{"compound": "ordered K0.5Rb1.5PdH2", "space_group": "#38", "system": "-2.4% uniaxial strain parallel to [010]", "method": "hybrid DFT (HSE06)", "lowest optical-branch frequency at the BZ center (negative for an imaginary mode) [1/cm]": 43.44}
{"compound": "SrYScTe4", "space_group": "#10", "method": "r2SCAN+rVV10", "n(Y 4d) per atom summed over filled states": 1.9, "n(Sc 3d) per atom summed over filled states": 1.7, "n(Te 5s) per atom summed over filled states": 1.8, "mean energy of the filled tellurium 5s states measured from the valence band edge [eV]": -10.62, "n(Te 5p) per atom summed over filled states": 4.8, "mean energy of the filled tellurium 5p states measured from the valence band edge [eV]": -2.20}